First-principles data

Task: estimate the PET-MAD-S 1.6 (machine-learned potential) result for silicon carbide [P3m1, #156].
Answer: unit cell volume (8 atoms) 84.77 Å³

Task: estimate the DFT-r2SCAN result for antimony [Pm-3m, #221].
Answer: volume of the unit cell 29.41 Å³ and number of atoms in the cell 1

Task: estimate the PBE+D3(BJ) result for MoSSe [P63mc, #186].
Answer: unit cell volume 110.6 Å³ and number of formula units Z 2

Task: estimate the vdW-DF-cx result for SrPoO3 [Imma].
Answer: conventional cell volume 319.0 Å³ and number of formula units Z 4

Q: What does GFN1-xTB (tight binding) give for In7PAs6 [R3m, #160]?
A: The cell volume V (hexagonal axes, Z = 3) is 1170 Å³.

Q: What does DFT-r2SCAN give for YTi4Ir5 [P4/mmm]?
A: The unit cell volume is 159.0 Å³, the number of formula units Z is 1 and the volume per atom is 15.90 Å³.

Task: estimate the r2SCAN+rVV10 result for LiCo2Si [Fm-3m, #225].
Answer: conventional cell volume 157.1 Å³ and number of atoms in the cell 16

Q: What does rVV10 give for ordered TaMoSe0.5Te3.5 [Pm, #6]?
A: The unit cell volume (12 atoms) is 318.1 Å³ and the volume per atom is 26.51 Å³.

Q: What does r2SCAN+rVV10 give for InNbI6 [R-3, #148]?
A: The volume of the unit cell (hexagonal axes) is 866.4 Å³ and the number of atoms in the cell is 24.

Q: What does DFT (LDA) give for CaPd3Al2 [P6/mmm, #191]?
A: The volume of the unit cell is 102.0 Å³ and the number of atoms in the cell is 6.

Task: estimate the LAK result for BaSrOsRhO6 [R3, #146].
Answer: cell volume (hexagonal axes) 398.3 Å³ and number of formula units Z 3

Task: estimate the DFT-PBE result for Li2Ca4AgCd [R-3m, #166].
Answer: volume of the conventional unit cell (hexagonal axes, Z = 3) 668.9 Å³

Task: estimate the DFT-HSE06 result for Cs2Ni2CoS4 [Fmmm, #69].
Answer: unit cell volume (Z = 4) 910.3 Å³

Task: estimate the DFT-PBE result for strontium sulfate [I41/a, #88].
Answer: unit cell volume (Z = 4) 319.0 Å³

Q: What does vdW-DF-C09 give for BaSi2 [P6/mmm]?
A: The volume of the conventional unit cell is 74.59 Å³ and the number of atoms in the cell is 3.

Q: What does rMS-RPBEl give for PbSi3 [P-6m2, #187]?
A: The volume of the unit cell (Z = 2) is 197.0 Å³ and the volume per atom is 24.62 Å³.